compound & symmetry & method & remark & result \\
\hline
AcOsGe3 & Pm-3n & r2SCAN & - & conventional cell volume (Z = 8) 816.0 Å³ \\
BeCuP & P63mc & SevenNet-l3i5 (machine-learned potential) & - & volume of the unit cell (6 atoms) 82.39 Å³ \\
gamma-silicon nitride & - & r2SCAN+D4 & - & conventional cell volume (56 atoms) 459.0 Å³ \\
Hg2GeSe4 & I-4 & HSEsol & - & unit cell volume (Z = 2) 364.3 Å³ \\
SnCd5SeTe5 & Pm & PET-OMat-S (machine-learned potential) & - & cell volume 398.8 Å³; number of atoms in the cell 12 \\
MoGaO4 & I41md & PBEsol & - & cell volume V (Z = 4) 253.9 Å³ \\
Zr3Mn & Immm & r2SCAN & - & volume of the conventional unit cell 171.1 Å³; number of formula units Z 2 \\
MgCdZnSe3 & P63mc & MACE-MPA-0 (machine-learned potential) & - & unit cell volume (Z = 2) 324.8 Å³ \\
GeSiS4 & I-4 & PBEsol+D3(BJ) & doubtful: it relaxed to a cell whose proportions differ from the given one's by over 8% & unit-cell volume 249.6 Å³; number of atoms in the cell 12; volume per atom 20.80 Å³ \\
Sc3ReSi3 & P21/c & r2SCAN & - & unit cell volume 965.4 Å³; number of formula units Z 8 \\
Ta2CdC & P63/mmc & r2SCAN+rVV10 & - & cell volume 122.5 Å³; number of formula units Z 2 \\
Ba2Cd6In & P-3m1 & r2SCAN+rVV10 & - & cell volume 248.5 Å³; number of atoms in the cell 9 \\
Nb2TaW6 & C2/m & PBEsol & - & volume of the unit cell 291.4 Å³; number of atoms in the cell 18 \\
Ti5MoN6 & C2/m & r2SCAN & - & unit-cell volume (Z = 2) 229.4 Å³ \\
SrCu2 & I41/amd & BLYP & - & unit cell volume (Z = 4) 286.9 Å³ \\
Hf3Nb3Ru4Ir2 & P4/mmm & HSE06 & - & unit cell volume (12 atoms) 196.3 Å³ \\
Ga3AlN4 & Pm & PBEsol & - & cell volume 89.09 Å³; number of atoms in the cell 8; volume per atom 11.14 Å³ \\
monoclinic InSe & C2/m & HSE06+D3(BJ) & - & cell volume (8 atoms) 199.0 Å³; volume per atom 24.88 Å³ \\
InGaP2 & Cmmm & PBEsol+D3 & - & unit-cell volume 380.3 Å³; number of formula units Z 4; volume per atom 23.77 Å³ \\
NiFe2GaTe2 & P63/mmc & r2SCAN & - & cell volume V 244.0 Å³; number of formula units Z 2 \\
HfTiSO & P3m1 & LDA & - & unit cell volume (Z = 1) 50.71 Å³ \\
NbGe2 & Pnma & HSE12 & - & cell volume V 200.7 Å³; number of formula units Z 4 \\
Cu3S2 & P63/mmc & r2SCAN & - & cell volume (10 atoms) 158.5 Å³ \\
In5GaAl2As6Sb2 & Pm & PBEsol & - & volume of the unit cell 442.3 Å³; number of formula units Z 1; volume per atom 27.65 Å³ \\